Simulation summary

crystal; space group; system; theory; result; measured
W2Ru5Cu; Amm2; -; PBEsol; "softest optical mode frequency at q = 0 (negative if unstable) 99.99 cm^-1; EPC constant λ 0.313; electron MFP at room temperature 5.410 nm"; -
AuRu₂Y₃; P4/mmm, #123; uniaxially strained by +3% along [100]; PBEsol; softest optical mode frequency at q = 0 (negative if unstable) 58.24 cm^-1; -
magnesium aluminum oxide spinel; -; (111) biaxial strain, ε = -0.8%; PBEsol; "softest optical mode frequency at q = 0 (negative if unstable) 250.9 cm^-1; lattice thermal conductivity at room temperature, averaged over x, y and z 36.57 W/m·K; phonon thermal conductivity perpendicular to the c-axis at room temperature 36.32 W/m·K; c-axis κ_lat at room temperature 37.06 W/m·K; average κ_L at room temperature (isotopically pure) 37.01 W/m·K"; unstrained MgAl2O4 (spinel, Fd-3m): thermal conductivity 14.6 W/(m K) (300 K), thermal conductivity 14.6 W/(m K) (298 K), thermal conductivity 15.1 W/(m K) (ceramic)
ordered Si₀.₅Ge₀.₅; R3̄m, #166; -; HSE06; softest optical mode frequency at q = 0 (negative if unstable) 60.72 cm^-1; -
B4 magnesium selenide; -; biaxially strained by +1.5% in the (112̄0) plane, cell otherwise fixed; r2SCAN; "softest optical mode frequency at q = 0 (negative if unstable) 61.80 cm^-1; orientationally averaged electronic relative permittivity ε_r,∞ 4.230; long-wavelength refractive index n_∞ averaged over polarisation directions 2.057"; "unstrained MgSe (rock salt, Fm-3m): refractive index 2.44 (at 589 nm); unstrained MgSe (rock-salt, Fm-3m): electronic permittivity 5.95"
Rb2NaZnF6; Fm-3m; -; PBEsol; softest optical mode frequency at q = 0 (negative if unstable) 80.80 cm^-1; -
gallium monochloride (GaCl); C2/m, #12; [100]–[010] shear strain: +3.6%; optPBE-vdW; softest optical mode frequency at q = 0 (negative if unstable) 50.78 cm^-1; -
MgPb₄S₅; R3̄m, #166; at a pressure of 2 GPa; HISS; softest optical mode frequency at q = 0 (negative if unstable) 34.61 cm^-1; -
AgAlSe₃Zn; Cm, #8; -; MACE-MPA-0 (machine-learned potential); softest optical mode frequency at q = 0 (negative if unstable) 38.62 cm^-1; -
Cu₃In₂PdZr₂; P4̄m2, #115; -; MACE-MPA-0 (machine-learned potential); softest optical mode frequency at q = 0 (negative if unstable) 38.60 cm^-1; -
InB6P7; Imm2; -; PBEsol; softest optical mode frequency at q = 0 (negative if unstable) 63.68 cm^-1; -
S₆Y₅; C2/m, #12; -; PET-OMat-S (machine-learned potential); softest optical mode frequency at q = 0 (negative if unstable) 110.2 cm^-1; -
Hf₂Se₄SnTe₂; P3m1, #156; -; r2SCAN+D3(BJ); softest optical mode frequency at q = 0 (negative if unstable) 15.25 cm^-1; -
C₃Ge₂Si₅; I4̄m2, #119; -; PET-OMAD-S (machine-learned potential); softest optical mode frequency at q = 0 (negative if unstable) 41.99 cm^-1; -
CrNb₃V₂; Cmmm, #65; -; PET-MAD-S 1.6 (machine-learned potential); softest optical mode frequency at q = 0 (negative if unstable) 122.8 cm^-1; -
ScTaO4; Cmmm; -; HISS; softest optical mode frequency at q = 0 (negative if unstable) 66.61 cm^-1; -